HSE12 gives SrPbCu2As2 in P-3m1 a conventional cell volume of 132.2 Å³ and a number of formula units Z of 1.

DFT (PBE) predicts that Al3AsSb2 in Imm2 (remark: doubtful) has a volume of the unit cell (Z = 2) of 334.4 Å³.

vdW-DF3-opt2 gives Tl2SnS3 in C2/m a unit cell volume (24 atoms) of 653.5 Å³.

rev-vdW-DF2 gives NbTe5 in Cmcm a conventional cell volume (Z = 4) of 745.4 Å³.

HSE06 hybrid DFT gives SiTe8S7O32 in P1 a volume of the conventional unit cell of 759.4 Å³ and a number of formula units Z of 1.

r2SCAN meta-GGA gives Cu2PbTe3 in Imm2 a conventional cell volume (Z = 2) of 357.4 Å³ and a volume per atom of 29.78 Å³.

SevenNet-0 (machine-learned potential) gives Lu2SiGeO7 in Cm a volume of the unit cell (Z = 2) of 291.6 Å³ and a volume per atom of 13.25 Å³.

r²SCAN+rVV10 predicts that BaBiO2Cl in P-4m2 has a unit cell volume of 434.0 Å³ and a number of atoms in the cell of 20.

MACE-MPA-0 (machine-learned potential) predicts that HgZnC2O6 in R-3 has a cell volume (hexagonal axes) of 337.3 Å³ and a number of formula units Z of 3.

DFT (PBEsol) predicts that MgCdGe2Bi3As in P1 has a conventional cell volume of 250.5 Å³ and a number of formula units Z of 1.

DFT (PBEsol) predicts that Ag6Au2Al in Immm has a volume of the conventional unit cell of 297.2 Å³ and a number of atoms in the cell of 18.

BLYP gives half-Heusler YNiSb a cell volume V (Z = 4) of 271.2 Å³.

DFT-LDA gives Cd2HgSe2Te in P3m1 a cell volume of 179.4 Å³ and a number of atoms in the cell of 6.

MACE-MPA-0 (machine-learned potential) predicts that FeCo2Ni in Cmmm has a conventional cell volume of 89.55 Å³ and a number of atoms in the cell of 8.

HSE06 hybrid DFT gives KMg4Sb3 in R-3m a conventional cell volume (hexagonal axes) of 733.0 Å³ and a number of atoms in the cell of 24.

r2SCAN meta-GGA predicts that TlLaOSe in C2/m has a cell volume of 817.6 Å³, a number of atoms in the cell of 32 and a volume per atom of 25.55 Å³.